Compound & Space group & Case & Theory & Remark & Result \\
\hline
RbCu2VS4 & Ama2 & holes & r2SCAN with spin–orbit coupling & The undoped crystal's own electrons and holes change the coefficient by 10 μV/K or more up to 10¹⁸ per cm³ at 900 K, and the second set's often at heavier doping and lower temperature too. Those values hang on the gap, and on giving electrons and holes the same relaxation time. r2SCAN usually makes a gap too narrow & Seebeck coefficient at 900 K (doping 1e+18 per cm³) 709 μV/K; Seebeck coefficient at 900 K (doping 1e+19 per cm³) 597 μV/K; Seebeck coefficient at 900 K (doping 1e+20 per cm³) 400 μV/K; Seebeck coefficient at 900 K (doping 1e+21 per cm³) 203 μV/K \\
intermetallic Cr3Pd & Pm-3n & - & r²SCAN & - & Poisson's ratio (Hill average) 0.396; longitudinal speed of sound in a polycrystal 6.134 km/s; transverse speed of sound in a polycrystal 2.543 km/s; elastic Debye temperature 371.0 K \\
AlPS4 & P21/c & - & r2SCAN+rVV10 & - & elastic constant (C11) 20.2 GPa; elastic constant (C12) 14.4 GPa; elastic constant (C13) 17.5 GPa; elastic constant (C22) 22.8 GPa; elastic constant (C23) 13.4 GPa; elastic constant (C33) 25.3 GPa \\
intermetallic Ir4Pt & I4/m & - & r²SCAN & - & unscreened plasma energy of free electrons 7.92 eV; plasmonic quality −ε1/ε2 at 633 nm 0.71; sunlight absorbed by an opaque piece 20 %; daylight through a 10 nm film 10 %; width of hyperbolic range 0.00 eV; mean interband ε2 from 800 to 2500 nm 78 \\
C6GeSi5 & P-4m2 & - & GFN1-xTB (tight binding) & - & elastic Debye temperature 906.7 K \\
rubidium nickel antimonide Rb2NiSb2 & Cmcm & - & r2SCAN+rVV10 & - & electron mass (along a) 0.10 m_e; electron mass (along c) 0.85 m_e; electron mass (along b) 24 m_e \\
CsF5 & P63/mmc & - & r²SCAN & - & energy above hull 59 meV/atom; cohesive energy 1.86 eV/atom; density 3.21 g/cm³ \\
BaY2CoO5 & Pnma & - & HSE06 & - & theoretical least direct gap 3.70 eV \\